K2Y2US6 (C2/m) was studied in r2SCAN+rVV10, where its CBM effective mass equals 26.00 m₀.